With r²SCAN, we obtain for orthorhombic In4NiCa in Cmcm, no. 63 an electron phonon coupling lambda of 0.31, a three lowest branches share of lambda of 17 %, a superconducting temperature of 0.00 K, a superconducting temperature anisotropic of 0.00 K, a Sommerfeld coefficient with phonon enhancement of 6.1 mJ/(K² mol of formula units) and a states of both spins at Fermi level of 0.33 per eV per atom. Calculations on CaIrGe3 in I4mm with r²SCAN yield an electron phonon coupling lambda of 0.49, a three lowest branches share of lambda of 39 %, a superconducting temperature of 0.88 K, a superconducting temperature anisotropic of 0.90 K, a superconducting temperature by McMillan's formula of 1.0 K and a superconducting temperature by Allen and Dynes formula of 1.0 K. With GGA-PBEsol, we obtain for trigonal AlFe2 in P-3m1, no. 164 an electron phonon coupling lambda (carriers by spin, minority) of 0.43 and a transport electron phonon coupling (carriers by spin, minority) of 0.44. With PBEsol + spin-orbit coupling, we obtain for CsCl-type LuHg in Pm-3m an electron phonon coupling lambda of 0.47, a three lowest branches share of lambda of 67 %, a superconducting temperature of 0.38 K, a superconducting temperature anisotropic of 0.39 K, a superconducting temperature by McMillan's formula of 0.44 K and a superconducting temperature by Allen and Dynes formula of 0.45 K. Calculations on trigonal Ga2Rh3Mn in P-3m1, no. 164 with GGA-PBEsol yield an electron phonon coupling lambda (carriers by spin, minority) of 0.09 and a transport electron phonon coupling (carriers by spin, minority) of 0.10. With r²SCAN, we obtain for Zr3NiRhPdAl3 in P-6 an electron phonon coupling lambda of 0.32, a three lowest branches share of lambda of 41 %, a superconducting temperature of 0.00 K, a superconducting temperature anisotropic of 0.10 K, a Sommerfeld coefficient with phonon enhancement of 10 mJ/(K² mol of formula units) and a states of both spins at Fermi level of 0.37 per eV per atom. With r²SCAN, we obtain for rhombohedral Al7Au3Ho in R-3c, no. 167 an electron phonon coupling lambda of 0.21, a three lowest branches share of lambda of 11 %, a superconducting temperature without 4f moments of 0.00 K, a superconducting temperature anisotropic without 4f moments of 0.00 K, a Sommerfeld coefficient with phonon enhancement of 5.8 mJ/(K² mol of formula units) and a states of both spins at Fermi level of 0.18 per eV per atom. Calculations on tetragonal Rh2LaGe2 in I4/mmm, no. 139 with r²SCAN yield an electron phonon coupling lambda of 0.30, a three lowest branches share of lambda of 32 %, a superconducting temperature of 0.00 K, a superconducting temperature anisotropic of 0.00 K, a Sommerfeld coefficient with phonon enhancement of 6.6 mJ/(K² mol of formula units) and a states of both spins at Fermi level of 0.43 per eV per atom.